KAlP₂S₆ [Fdd2] was studied in r2SCAN+rVV10, where its c-axis electron effective mass equals 0.41 m_e, its electron effective mass along [100] equals 1.1 m_e and its effective electron mass in the b direction equals 1.4 m_e.